Calculated properties

| compound | space group | theory | average energy of a set of vacancies [eV] |
|---|---|---|---|
| LaNi | Cmcm | r2SCAN | 1.20 |
| YRuSi2 | P21/m, no. 11 | PBEsol | 2.25 |
| Ta7Cr | R-3m, no. 166 | r2SCAN | 2.78 |